Simulation summary

DFT (LDA) run on Au3Pd3Nb2Mg4 (#139) (remark: doubtful: it includes the strain energy of another functional's geometry) finished: energy of mixing from Mg2NbPd3 and Mg2NbAu3 in the P4/mmm structure = 2.570 meV/atom